Simulation summary

| formula | symmetry | system | method | remark | result | expt. |
|---|---|---|---|---|---|---|
| hexagonal TbAuGe | #186 | - | r²SCAN | 4f levels left out | distance to the convex hull 0.0 meV/atom; DOS at EF 0.13 per eV per atom; unenhanced Sommerfeld coefficient γ 0.90 mJ/(mol K²); crystallographic density Dx 11.32 g/cc; ΔEf with SOC -0.936 eV atom⁻¹ | - |
| tetragonal LaY3Ag4 | #123 | - | r²SCAN | - | distance to the convex hull 14 meV/atom; cohesive energy Ec 3.77 eV atom⁻¹; DOS at EF 0.65 per eV per atom; unenhanced Sommerfeld coefficient γ 12.16 mJ/(mol K²); crystallographic density Dx 7.00 g/cc | - |
| tetragonal MnFe8 | #139 | - | r2SCAN, harmonic | - | r2SCAN vibrational entropy at 298 K 240.3 J/(mol K); r2SCAN maximum zone-center phonon frequency without the nonanalytic correction 295 1/cm; frequency of the leading phonon instability in r²SCAN (negative, 0 if no mode is unstable) 0 1/cm; lowest zone-center optical phonon frequency from r2SCAN (imaginary modes shown as negative) 130 1/cm; ⟨ωph⟩ (r2SCAN) 212 1/cm; zero-point energy EZP from r2SCAN phonons 39.5 meV/atom | - |
| HfV3S3Se5 | P3m1 | on the lattice of HfSn3S3Se5 | PBEsol+DMFT | - | Sommerfeld parameter γ 217.9 mJ/(mol K²) | - |
| tetragonal Cs2KCu2Br7 | #139 | - | r2SCAN+rVV10 | - | distance to the convex hull 34 meV/atom; cohesive energy Ec 2.99 eV atom⁻¹; DOS at EF 0.21 per eV per atom; unenhanced Sommerfeld coefficient γ 6.0 mJ/(mol K²); crystallographic density Dx 4.54 g/cc | - |
| non-crystalline 87.6SiO2–6.7P2O5–5.6La2O3 (mol%) | - | - | r2SCAN+rVV10 | a learned potential made the glass | S_vib(300 K) 1.84 k_B per atom; phonon zero-point energy 101 meV/atom | - |
| K3Cu3As2 | R-3m | - | r²SCAN | - | heat capacity at 50 K and constant volume 92.0 J/(mol K); heat capacity at 100 K and constant volume 151.2 J/(mol K); heat capacity at 200 K and constant volume 184.0 J/(mol K); heat capacity at 298 K and constant volume 192.0 J/(mol K); heat capacity at 600 K and constant volume 197.6 J/(mol K); heat capacity at 1000 K and constant volume 199.2 J/(mol K) | - |
| hexagonal TaC | #194 | - | r2SCAN, harmonic | - | top-to-bottom frequency ratio of the lowest-lying gap in the r2SCAN phonon spectrum (set to 1 in the absence of a gap) 2.64; zero-point energy EZP from r2SCAN phonons 70.3 meV/atom; r2SCAN vibrational entropy at 298 K 41.6 J/(mol K) | TaC (Fm-3m): standard entropy 10.1 cal/(mol K) (298 K, S298 - S0, without zero-point entropy) |
| non-crystalline Ge24Sb15Se40Te21 | - | - | r2SCAN+rVV10 | a learned potential made the glass | S_vib(300 K) 5.26 k_B per atom; phonon zero-point energy 23.7 meV/atom | - |
| orthorhombic Hf3TiCN3 | #47 | - | PBEsol+DMFT | - | Sommerfeld parameter γ 8.232 mJ/(mol K²) | - |
| monoclinic La2C2Cl | #15 | - | r²SCAN | - | distance to the convex hull 0.0 meV/atom; cohesive energy Ec 6.03 eV atom⁻¹; DOS at EF 0.25 per eV per atom; unenhanced Sommerfeld coefficient γ 2.90 mJ/(mol K²); crystallographic density Dx 5.31 g/cc | - |
| orthorhombic CaGaGe | #62 | - | r²SCAN | - | distance to the convex hull 81 meV/atom; cohesive energy Ec 3.47 eV atom⁻¹; DOS at EF 0.27 per eV per atom; unenhanced Sommerfeld coefficient γ 1.92 mJ/(mol K²); crystallographic density Dx 4.67 g/cc | - |
| Ba2SnBiAs | P21/m | - | r2SCAN+rVV10 | - | entropy of lattice vibrations at 50 K 60.5 J/(mol K); entropy of lattice vibrations at 100 K 124.0 J/(mol K); entropy of lattice vibrations at 200 K 203.0 J/(mol K); entropy of lattice vibrations at 298 K 251.0 J/(mol K); entropy of lattice vibrations at 600 K 337.5 J/(mol K); entropy of lattice vibrations at 1000 K 401.0 J/(mol K) | - |
| monoclinic Pd2Ag3Au6 | #12 | - | r²SCAN | - | distance to the convex hull 9 meV/atom; cohesive energy Ec 3.49 eV atom⁻¹; DOS at EF 0.31 per eV per atom; unenhanced Sommerfeld coefficient γ 7.9 mJ/(mol K²); crystallographic density Dx 15.33 g/cc; ΔEf with SOC -0.098 eV atom⁻¹ | - |
| MgSiO3 | C2/m | - | r²SCAN | - | lowest Γ-point phonon frequency excluding acoustic modes (imaginary reported as negative) 157.3 1/cm; mean linear thermal expansivity at room temperature 7.919 10⁻⁶/K; average Grüneisen parameter at room temperature 1.194; heat capacity at room temperature under constant pressure 80.20 J/(mol K); 298.15 K entropy 62.30 J/(mol K) | MgSiO3 (enstatite, Pbca): Grüneisen parameter 1.23 (300 K), heat capacity 81.84 J/(mol K) (298 K), standard entropy 67.9 J/(mol K) (298 K); MgSiO3 (phase not stated): linear thermal expansion coefficient 10.8 10⁻⁶/K (298 to 1273 K) |
| hexagonal Y3NiPt2Zn3 | #189 | - | r²SCAN | - | distance to the convex hull 0.0 meV/atom; cohesive energy Ec 4.48 eV atom⁻¹; DOS at EF 0.72 per eV per atom; unenhanced Sommerfeld coefficient γ 15.39 mJ/(mol K²); crystallographic density Dx 8.92 g/cc; ΔEf with SOC -0.826 eV atom⁻¹ | - |